1. Tl3Fe on amorphous Al2O3: r²SCAN (remark: a learned potential made the glass) work function of the metal surface exposed by separating the interface 3.432 eV, work per unit area to separate the interface without relaxation 0.347 J/m2
2. tetragonal VGa3 (I4/mmm): GGA-PBEsol (remark: without LO-TO splitting) top zone-centre optical mode 260 cm⁻¹
3. hexagonal LaRhPtIn (P-6m2): r²SCAN interband ε_2 at 0.5 eV 69, interband ε_2 at 0.75 eV 62, interband ε_2 at 1 eV 37, interband ε_2 at 1.25 eV 25, interband ε_2 at 1.5 eV 18, interband ε_2 at 2 eV 16
4. iridium(100) on a chromium nitride (100) substrate: r²SCAN+rVV10 shortest interatomic distance across the interface 2.17 Å, dipole-induced potential shift at the interface 2.25 eV
5. triclinic Rb2TlCu2Cl6 (P-1): r²SCAN+U+rVV10 N(E_F) with SOC 0.23 per eV per atom
6. rhombohedral ordered PbS0.6Se0.4 (R-3m): r²SCAN lowest optical phonon frequency at Γ (imaginary shown as negative) 23.72 cm⁻¹
7. CsKCd2Sb2 (P-3m1): HSE computed smallest direct band-gap energy E_g,dir 0.80 eV, computed SOC-corrected band gap 0.57 eV, computed minimum direct band gap with spin-orbit coupling 0.57 eV
8. triclinic CaAsP2 (P-1): HSE volume 21.2 A^3/atom
9. orthorhombic SrGdO(BO3) (Pnma): HSE computed band-gap energy 5.70 eV
10. orthorhombic Hf2B3 (Cmcm): r²SCAN unscreened Drude plasma energy 4.28 eV, minimum Drude plasma frequency over polarization directions 3.78 eV, lowest plasmon energy 22.18 eV, solar absorptance α_s (opaque) 49 %, visible light transmission (VLT) through a 10 nm film 27 %, spectral extent of optical hyperbolicity 0.00 eV
11. triclinic PtNb2S6 (P-1), C2/m-type ordering: r²SCAN+D3(BJ) volume 19.5 A^3/atom
12. orthorhombic Rb2S3 (Cmc21), electron carriers: HSE06 + spin-orbit coupling Seebeck coefficient at 600 K and a carrier concentration of 1e+18 cm⁻³ -574 uV/K, Seebeck coefficient at 600 K and a carrier concentration of 1e+19 cm⁻³ -377 uV/K, Seebeck coefficient at 600 K and a carrier concentration of 1e+20 cm⁻³ -190 uV/K, Seebeck coefficient at 600 K and a carrier concentration of 1e+21 cm⁻³ -53 uV/K
13. monoclinic SrGeS3 (C2/m), (11-1)-oriented surface, outermost layer S, subsurface S and GeS, from the bulk band edges: r²SCAN+rVV10 surface ionization energy 6.09 eV
14. monoclinic Ba2HfS4 (P21/m), neutral Hf-on-Ba antisite (6-fold site), 28-atom host supercell: r²SCAN+rVV10 computed widest gap in the density of states around E_F 2.174 eV, computed gap between the highest occupied and lowest unoccupied levels 0.209 eV
15. tetragonal Ta2Mn5AlB2 (P4/mbm): r²SCAN (remark: metallic, and in good metals electrons carry most of the heat) K/G 1.50, longitudinal wave velocity 6.06 km/s, shear-wave speed c_s 3.60 km/s, average acoustic velocity 3.99 km/s, Θ_D 524 K, minimum lattice thermal conductivity κ_min 1.4 W/(m K)
16. monoclinic CaAs2O6 (C2/c): r²SCAN effective hole mass along a direction 2° from the a axis 0.90 mₑ, hole effective mass at 2° from the normal to the ab plane 2.4 mₑ
17. orthorhombic AsPO4 (Pnma): r²SCAN+rVV10 root-mean-square displacement of As along one axis at 298 K 0.094 Å, root-mean-square displacement of P along one axis at 298 K 0.086 Å, root-mean-square displacement of O along one axis at 298 K 0.108 Å
18. Sr2InRhO6 (Fm-3m): r²SCAN highest zero-field quadrupole resonance frequency of the O nuclei 1.90 MHz
19. Sc6As3SeS2 (C2/m): r²SCAN DOS(E_F) 0.38 per eV per atom
20. BaZnIn2Sn (Imm2): r²SCAN unscreened Drude plasma energy 3.90 eV, minimum Drude plasma frequency over polarization directions 2.37 eV, lowest plasmon energy 10.61 eV, quasi-static Q_LSPR (−ε_1/ε_2) at 633 nm 0.07, solar absorptance α_s (opaque) 37 %, visible light transmission (VLT) through a 10 nm film 20 %
21. C24H22Br6N4O2Pt (P-1): r²SCAN+rVV10 shifted to the HSE06 gap zero-frequency electronic refractive index 2.00, ε_inf 4.01, index of refraction at 589 nm 2.12, birefringence in the long-wavelength limit 0.411, Δn at 589 nm 0.490, V-number 10
22. 2H-VTe2 (P63/mmc): r²SCAN+rVV10 V 3d projected DOS at the Fermi level (states/eV per V atom) 0.76, Te 5s projected DOS at the Fermi level (states/eV per Te atom) 0.006, Te 5p projected DOS at the Fermi level (states/eV per Te atom) 0.13
23. triclinic Ga12PoS11 (P1): HSE06+D3 enthalpy of formation -0.70 eV per atom
24. orthorhombic Li2SiO3 (Cmc21), (110)-oriented surface, 9.3 Å slab: r²SCAN computed min. direct gap 5.001 eV
25. C7H3AgN2O2S (P21/c): r²SCAN+rVV10 energy above the convex hull 300 meV atom⁻¹, cohesive energy 5.26 eV per atom, D_calc 2.69 g cm⁻³
26. CsMn2PdBr8 (P-1): HSE computed band-gap energy 1.29 eV
27. orthorhombic Ba2Mn2O5 (Imma): HSE magnitude of the largest Mn magnetic moment within atomic spheres 3.61 μ_B
28. cubic ThRhBi (F-43m): r²SCAN+rVV10 volume 25.8 A^3/atom
29. orthorhombic BaCuO2 (Cmcm): r²SCAN shifted to the HSE06 gap index of refraction along a at a wavelength of 589 nm 2.13, RI at 589 nm (along b) 1.96, refractive index along the c axis at 589 nm 2.18
30. orthorhombic Ba2Zn2Sn3 (Cmcm): r²SCAN reflectivity (450 nm) 55 %, reflectivity (550 nm) 58 %, reflectivity (633 nm) 58 %, reflectivity (650 nm) 58 %
31. hexagonal Ta2HfB6 (P6/mmm), using the Ta2NbB6 cell parameters: GGA-PBEsol phonon resistivity ρ_ph perpendicular to c at T = 300 K 6.616 micro-ohm cm, ρ_c (phonon-limited, 300 K) 6.349 micro-ohm cm, electron-phonon coupling constant λ 0.435, electron mean free path at 300 K 13.04 nm
32. KMnScTe3 (Cmcm): r²SCAN+rVV10 magnetic moment 0.00 μ_B/atom